DFT results

monoclinic Sr2PdSb2 (C2/m) by r2SCAN+rVV10 => energy above the ground-state hull 37 meV/atom, cohesive energy 3.82 eV atom⁻¹, DOS at EF 0.32 per eV per atom, γ_bare 3.70 mJ/(mol K²), crystal density 5.96 g/cc, DFT+SOC formation energy -1.033 eV atom⁻¹